YRu4Si2 (P42/mnm) by r²SCAN -> imaginary part of the dielectric constant due to interband transitions at 0.5 eV 77, imaginary part of the dielectric constant due to interband transitions at 0.75 eV 47, imaginary part of the dielectric constant due to interband transitions at 1 eV 37, imaginary part of the dielectric constant due to interband transitions at 1.25 eV 33, imaginary part of the dielectric constant due to interband transitions at 1.5 eV 33, imaginary part of the dielectric constant due to interband transitions at 2 eV 34
O66.67Te33.33 glass, H at an interstitial site (H_i), arithmetic mean over sites by HSE06 (remark: this method missed its lab check; a learned potential made the glass; only 3 of 6 sites gave a value) -> vertical charge transition level above the VBM, charge -1 to 0 0.79 eV, EC − Et, vertical transition -1 → 0 3.10 eV
Ba5Mg4Zn4 (I4/m, No. 87) by r²SCAN -> ρλ along the worst axis 45.9 ×10⁻¹⁶ Ω m²
RbKMnBr4 (P21/m) by r2SCAN+U+rVV10 -> convex hull distance ΔE_hull 28 meV atom⁻¹, density 3.43 g/cc